Computed values

r2SCAN with HSE06 band edges run on thulium titanate in Fd-3m, vacant Tm site (remark: further charges may be stable) finished: number of unpaired electrons outside 4f shells in charge state +3 = 0.00, number of unpaired electrons outside 4f shells in charge state +2 = 1, number of unpaired electrons outside 4f shells in charge state -3 = 0.00
r2SCAN+rVV10 run on La3MoAs5 in P6_3/m finished: formation energy = -1.24 eV per atom
optB86b-vdW run on IrCoGeSi in Pmn2_1 finished: N(E) within ~0.2 eV of EF = 0.756 states/eV per atom
r2SCAN+rVV10 with HSE06 band edges run on Cd4Te3S in Pmn2_1, substitutional F on the S site, in the growth that favours it most finished: ΔHf (EF = E_VBM + Eg/2) = 0.90 eV
Boltzmann equation in r2SCAN+rVV10 run on CrSiS3 in R-3 (remark: without scattering by spins) finished: r2SCAN+rVV10 anisotropy ratio (max/min) of the lattice thermal conductivity at room temperature = 16.0, lattice thermal conductivity along the least conductive direction at room temperature (BTE, r2SCAN) = 2.96 W/mK, directionally averaged lattice thermal conductivity κL at room temperature from the r2SCAN phonon BTE = 32.47 W/mK
r²SCAN run on PdAs2O6 in Pmna finished: b-axis hole mass mh,b = 2.1 m_e, hole effective mass along [001] = 24 m_e, effective mass of holes in the a direction = 29 m_e
r²SCAN run on Co5IrGa6 in Cmmm finished: stiffness matrix element C11 = 323 GPa, stiffness matrix element C12 = 88.3 GPa, stiffness matrix element C13 = 150 GPa, stiffness matrix element C22 = 325 GPa, stiffness matrix element C23 = 151 GPa, stiffness matrix element C33 = 280 GPa
r²SCAN run on Sc2MnSi2 in P4/mbm finished: volume dependence of the magnetic moment, ∂ln m/∂ln V = 0.87, bulk modulus (K) = 96.0 GPa
r²SCAN run on Ta3Te4 in C2/m, (100) surface, ending in half a plane of Ta over Te finished: directionally averaged mean tensile surface stress f = -0.3 N/m
r2SCAN+U run on Ag2CuMnO4 in P2/m, at 300 K finished: heat-carrier mean free path (median) = 20 nm, median vg (heat carriers) = 2.9 km s⁻¹, median τ of heat-carrying phonons = 7.4 ps
HSE06 run on Na3NpO4 in Fmmm finished: computed Eg = 3.22 eV
AM05 run on Ga3Al2P2Bi3 in R3m (remark: doubtful: it includes the strain energy of another functional's geometry) finished: formation energy = -0.05 eV per atom
r2SCAN+rVV10 run on NbSe2Br2 in C2/m, at 300 K finished: lattice thermal conductivity (kL) = 3.6 W/mK, lattice thermal conductivity κl in the absence of isotopic disorder = 3.6 W/mK, κ_lat (grain size 100 nm) = 2.3 W/mK, lattice component of thermal diffusivity = 2.4 mm²/s, isochoric heat capacity Cv = 1.52 MJ/(m³ K), specific-heat-weighted anharmonic phonon linewidth in percent of frequency = 1.5
TM run on IrIn6 in P4/mmm finished: mean atomic volume = 23.2 Å³ per atom
r2SCAN+rVV10 run on PbHfS3 in Pnma, at 600 K finished: 50% thermal conductivity accumulation frequency = 31 cm⁻¹, 90% thermal conductivity accumulation frequency = 127 cm⁻¹
revTPSS run on InBiSe2 in P4/mmm finished: computed Eg = 0.00 eV
r²SCAN run on ZrFeAs in Pnma finished: magnetic ordering temperature in the mean-field approximation = 1130 K, paramagnetic Curie–Weiss temperature = 715 K, total magnon bandwidth W_mag = 433 meV, maximum magnon velocity = 37 km s⁻¹
r²SCAN run on Sr2Pd9Al16 in Immm finished: formation energy = -0.74 eV per atom
PET-OMAD-S (machine-learned potential) run on SrZnOTe in P6_3mc finished: softest optical mode frequency at q = 0 (negative if unstable) = 40.65 cm⁻¹, lattice thermal conductivity (κxx + κyy + κzz)/3 at room temperature = 3.592 W/mK, κL perpendicular to c at room temperature = 4.537 W/mK, κL along the c axis at room temperature = 1.704 W/mK, directionally averaged lattice thermal conductivity at room temperature without isotope scattering = 3.644 W/mK
r2SCAN+rVV10 run on Ca3BiP in Pnma (remark: without LO-TO splitting) finished: maximum zone-center phonon frequency (no LO-TO splitting) = 315 cm⁻¹
r2SCAN+rVV10 run on rock-salt LiBr in Fm-3m finished: net magnetization = 0.00 μB per atom
r2SCAN+U run on Ba2Ni3F10 in C2/m finished: average Bader volume per Ba atom = 22.6 Å^3, average Bader volume per Ni atom = 8.7 Å^3, average Bader volume per F atom = 12.9 Å^3
GGA-PBEsol run on CoNiCu in P4/nmm finished: incompressibility = 210 GPa
HSE06+SOC run on PbSe3 in P2_1/m finished: intrinsic thermopower at room temperature = 125 uV/K, intrinsic thermopower at 600 K = 105 uV/K, intrinsic thermopower at 900 K = 100 uV/K